Li$_2$Ni$_3$O$_5$ in C2/m by r2SCAN meta-GGA => unit cell volume (Z = 4) 341.2 Å³
NaScF$_4$ in C2/c by r2SCAN meta-GGA => unit cell volume (24 atoms) 308.6 Å³